Computed values

crystal  symmetry  functional  remark  ratio of the best direction's lattice thermal conductivity to the worst's at 300 K by the Boltzmann equation in r2SCAN+U  lattice thermal conductivity in its worst direction at 300 K by the Boltzmann equation in r2SCAN+U [W/(m K)]  mean lattice thermal conductivity at 300 K by the Boltzmann equation in r2SCAN+U [W/(m K)]  mean lattice thermal conductivity in r2SCAN+U at 300 K in grains of 20 nm [W/(m K)]
Ni2Ge3O8  C2/m  Boltzmann equation in r2SCAN+U  without scattering by spins  1.68  13.64  18.53  5.08